Computed values

According to HSE06, a vanadium atom occupying a silicon lattice site paired with interstitial hydrogen in 4H-SiC has a net spin moment (charge +2) of 0 μB, a net spin moment (charge +1) of 1 μB, a net spin moment (charge 0) of 2 μB, a net spin moment (charge -1) of 1 μB and a net spin moment (charge -2) of 2 μB. At the HSE06 level, interstitial hydrogen paired with interstitial oxygen (Hᵢ–Oᵢ) in α-Al₂O₃ (remark: the host may rearrange around H_i–O_i(+3)) shows a net spin moment (charge +3) of 0 μB. At the HSE06 level, F on O's site next to N on O's site in cubic Sc2O3 (Ia-3) shows a net spin moment (charge +3) of 1 μB, a net spin moment (charge +2) of 0 μB, a net spin moment (charge +1) of 1 μB, a net spin moment (charge 0) of 0 μB, a net spin moment (charge -1) of 1 μB and a net spin moment (charge -2) of 0 μB. According to HSE06, a sulfur atom occupying a phosphorus lattice site paired with a gallium-site vacancy (S(P)–V(Ga)) in zinc blende GaP (F4̄3m) has a net spin moment (charge -1) of 1 μB and a net spin moment (charge -2) of 0 μB. At the HSE06 level, Nb on Hf's site next to interstitial N in monoclinic HfO2 (P21/c) (remark: Nb_Hf–N_i(-3) can rearrange into a lower defect; Nb_Hf–N_i can rearrange into a lower defect) shows a net spin moment (charge -3) of 1 μB. According to HSE06, Au on Si's site next to interstitial O in diamond cubic Si (Fd-3m) has a net spin moment (charge +1) of 0 μB, a net spin moment (charge 0) of 1 μB and a net spin moment (charge -1) of 0 μB. According to HSE06, an indium atom occupying a gallium lattice site paired with a lithium atom occupying a gallium lattice site (In(Ga)–Li(Ga)) in β-Ga₂O₃ (remark: the host may rearrange around In_Ga–Li_Ga(+1); another spin is within 0.1 eV) has a net spin moment (charge +1) of 1 μB. According to HSE06, a fluorine atom occupying a sulfur lattice site paired with a rhenium atom occupying a molybdenum lattice site (F(S)–Re(Mo)) in 2H-MoS₂ (P6₃/mmc) has a net spin moment (charge +1) of 1 μB, a net spin moment (charge 0) of 0 μB and a net spin moment (charge -1) of 1 μB. At the HSE06 level, a substitutional indium dopant paired with interstitial hydrogen (In(Ge)–Hᵢ) in diamond-cubic Ge shows a net spin moment (charge 0) of 0 μB. According to HSE06, a lanthanum atom occupying a zirconium lattice site paired with interstitial fluorine (La(Zr)–Fᵢ) in monoclinic ZrO₂ (P2₁/c) has a net spin moment (charge -2) of 0 μB. At the HSE06 level, a nitrogen atom occupying an oxygen lattice site paired with interstitial hydrogen (N(O)–Hᵢ) in ZnGaInO₄ (P2/m) (chemically ordered alloy) shows a net spin moment (charge 0) of 0 μB. At the HSE06 level, a germanium atom occupying a silicon lattice site paired with a germanium atom occupying a silicon lattice site (Ge(Si)–Ge(Si)) in α-quartz SiO₂ (P3₂21) (remark: Ge_Si–Ge_Si(-2) has rearranged away from the named sites; some electrons of Ge_Si–Ge_Si(-2) may be the host's own; the host may rearrange around Ge_Si–Ge_Si(-2)) shows a net spin moment (charge -2) of 0 μB.